At the r2SCAN meta-GGA level, Ti4Hf2Ge3C3 (C2/c, no. 15) shows an enthalpy of formation of -0.89 eV/atom.
According to optB88-vdW, Nb (Fddd, no. 70) (at 6 GPa) has a D(E) averaged from about 0.2 eV below to about 0.2 eV above E_F of 1.085 states/eV per atom and a mean Fermi velocity ⟨v_F⟩ of 5.766 10⁵ m/s.
At the r2SCAN, with a core hole level, LiSr3TaO6 (R-3c) (element: O) shows a mean E_B(O 1s) with the core hole included of 527.66 eV and a ΔE_B of O 1s (max − min over sites) of 0.00 eV.
According to HSE06 hybrid DFT, Sc vacancy in Sc2Se3 (Fddd) (site 16g at 0.12 0.12 0.38) has a transition level ε(-/3-) measured from the VBM of 0.66 eV and a transition level ε(-/3-) measured down from the CBM of 0.80 eV.
According to DFT (PBEsol), Si7C (Pm, no. 6) has a lowest zone-center optical phonon frequency (negative if imaginary) of 75.96 1/cm.
According to DFT (PBEsol), GaAgMg6 (I4/mmm, no. 139) has a D(E) averaged from about 0.2 eV below to about 0.2 eV above E_F of 0.346 states/eV per atom, a shear modulus (VRH average) of 20.58 GPa, a Hill-averaged Young's modulus of 53.59 GPa, an elastic constant C11 of 75.08 GPa, an elastic constant C12 of 20.95 GPa and an elastic constant C13 of 39.16 GPa.
At the r2SCAN+rVV10 level, In3Te4 (C2/m) shows a (ρλ)_max (worst transport axis) of 121 ×10⁻¹⁶ Ω m².
At the HSE06 + spin-orbit coupling level, ordered Hg0.5Cd0.5Te (I-42d, no. 122) shows an undoped electrical conductivity over relaxation time along the a axis at room temperature of 0.00010 ×10¹⁸ per Ω m s, an undoped electrical conductivity over relaxation time along the a axis at 600 K of 0.028 ×10¹⁸ per Ω m s, an undoped electrical conductivity over relaxation time along the a axis at 900 K of 0.22 ×10¹⁸ per Ω m s, a ratio of c-axis electrical conductivity to relaxation time at room temperature without doping of 0.00010 ×10¹⁸ per Ω m s, a ratio of c-axis electrical conductivity to relaxation time at 600 K without doping of 0.028 ×10¹⁸ per Ω m s and a ratio of c-axis electrical conductivity to relaxation time at 900 K without doping of 0.22 ×10¹⁸ per Ω m s.
At the r2SCAN meta-GGA level, Y2Ir4AlGe3 (P-4m2) shows a real part of the relative permittivity at 633 nm of 0.86 and an optical dielectric constant (imaginary part, 633 nm) of 16.
At the r2SCAN meta-GGA level, PtBaO3 (P6_3mc, no. 186) (remark: without LO-TO splitting) shows a highest phonon wavenumber at q = 0 (without LO–TO splitting) of 624 1/cm.
At the r2SCAN with HSE06 band edges level, a Zn antisite on the Rh site (ZnRh) in RhZnF5 (C2/c, no. 15) (remark: further charges may be stable) shows a PL FWHM (300 K, electron capture, initial charge 0) of 0.59 eV.
At the HSE06 hybrid DFT level, Cr2V (I4/mmm, no. 139) shows a lowest zone-center optical phonon frequency (negative if imaginary) of 245.9 1/cm.
At the r2SCAN meta-GGA level, GaZnHfMg (Pmmm, no. 47) shows a real part of the relative permittivity at 633 nm of 5.0 and an optical dielectric constant (imaginary part, 633 nm) of 17.
At the DFT-LDA level, Pt3Ta (Pm-3m, no. 221) shows an elastic constant C44 of 92.18 GPa, a Poisson's ratio ν_H in the Hill approximation of 0.370, a speed of sound (longitudinal, polycrystalline) of 4.534 km/s, a v_t (polycrystal) of 2.059 km/s and a θ_D from elastic constants of 279.8 K.
At the r2SCAN+rVV10 level, Rb3SbS3 (P2_13, no. 198) shows an elastic modulus c11 of 29.3 GPa, an elastic modulus c12 of 11.1 GPa and an elastic modulus c44 of 8.2 GPa.
At the r2SCAN+rVV10 level, In2S5 (Cc) shows an E_above_hull of 73 meV/atom, an atomization energy per atom of 3.43 eV/atom and a crystal density of 3.92 g/cc.
According to r2SCAN meta-GGA, NiLaO3 (R-3c, no. 167) (+3% biaxial strain in the (0001) plane) has a perpendicular strain ε_⊥ along the (0001) normal of -2.288 %.
According to r2SCAN+rVV10, a film of TiAl(101) on NiGe(210) (remark: this method failed its lab check) has an interfacial cleavage energy of 2.84 J m-2, a W_ad (capped at 2γ_metal) of 2.84 J m-2 and an equilibrium contact angle of 67 deg.
According to r2SCAN meta-GGA, IrFrO3 (P6_3/mmc, no. 194) has an elastic modulus c11 of 45.0 GPa, an elastic modulus c12 of 22.4 GPa, an elastic modulus c13 of 10.7 GPa, an elastic modulus c33 of 268 GPa and an elastic modulus c44 of 6.5 GPa.
According to r2SCAN meta-GGA, Co5Ga3Sn2 (Cmcm) has an enthalpy of formation of -0.02 eV/atom.
According to HSE06 hybrid DFT, Sc4AsSe3 (Cmmm, no. 65) (+1% biaxial strain in the (001) plane) has a D(E) averaged from about 0.2 eV below to about 0.2 eV above E_F of 0.405 states/eV per atom, an E(ε) − E(0) of 1.963 meV/atom and an average of the two in-plane principal stresses (tension taken as positive) of 1.596 GPa.
According to r2SCAN meta-GGA, AuIr3Y2Ge4 (P-4m2, no. 115) has an enthalpy of formation of -0.71 eV/atom.
At the r2SCAN+rVV10 level, HgCoSe4C4N4 (I-4, no. 82) shows an enthalpy of formation of 0.26 eV/atom.
According to r2SCAN+rVV10, RbGeBr3 (R3m) has an E_above_hull of 20 meV/atom, an atomization energy per atom of 3.04 eV/atom and a crystal density of 3.93 g/cc.